{"formula": "CuVF₆", "sg": "P2₁/c", "xc": "r2SCAN+U+rVV10", "cell volume (16 atoms) [Å³]": 187.4}
{"formula": "K₂GdIrO₆", "sg": "Fm3̄m", "xc": "r2SCAN", "cell volume (40 atoms) [Å³]": 572.0}